First-principles data

compound	space group	method	result
MgPt₄PdSb	P4/mmm, tetragonal	DFT (r2SCAN)	lattice parameter along the a axis 3.963 Å; length of lattice vector c 7.538 Å; density ρ 14.49 g/cc; mean NN distance 2.710 Å
Ba2In3Ga4Sn	P-4m2	DFT (r2SCAN)	bandwidth of hyperbolic dispersion 0.00 eV; average interband dielectric loss factor ε″ over the 800–2500 nm band 31